Formula; Space group; Case; Method; Remark; a-axis κ_ph within one 100 nm crystallite [W m-1 K-1]; Phonon thermal conductivity in the b direction inside one 100 nm grain [W m-1 K-1]; Intragranular κ_lat along the c axis (grain size 100 nm) [W m-1 K-1]
tetragonal LaYO₂Te; I4mm; temperature: 300 K; r2SCAN; -; 5.4; 5.4; 1.6
monoclinic Sr₂TiIrO₆; C2/m; temperature: 300 K; r2SCAN; "metallic, and in good metals electrons carry most of the heat; the lattice part leaves out scattering by electrons, so may be too high"; 3.7; 4.1; 3.9